Mo2O5 in P4/n by r2SCAN+U => rigidity modulus 32 GPa, Young's modulus of elasticity 72 GPa